{"compound": "beta-TeO2", "system": "P = 8 GPa", "method": "vdW-DF2", "mean electron mass [electron masses]": 0.55}
{"compound": "CaCu2GeS4", "space_group": "I-42m", "method": "HSE06", "lattice constant a [Å]": 5.911, "lattice constant c [Å]": 9.531, "density [g/cm³]": 3.670, "mean distance to the nearest neighbour [Å]": 2.319}
{"compound": "L10 MnIr", "space_group": "P4/mmm", "system": "Ir 4f core level, reference: iridium, in space group 225", "method": "r2SCAN", "binding energy from the Fermi level [eV]": 60.16, "binding energy shift [eV]": -0.64, "initial state part of the shift [eV]": -0.69, "screening part of the shift [eV]": 0.04}
{"compound": "Ba3Ga3Ge2", "space_group": "Cmcm, #63", "method": "r2SCAN", "electrons per atom (filled shells, Ba 5p)": 6.0, "band centre from the Fermi level (filled shells, Ba 5p) [eV]": -13.96, "electrons per atom (filled shells, Ga 4s)": 1.3, "band centre from the Fermi level (filled shells, Ga 4s) [eV]": -6.36, "electrons per atom (filled shells, Ga 4p)": 2.5, "band centre from the Fermi level (filled shells, Ga 4p) [eV]": -2.55}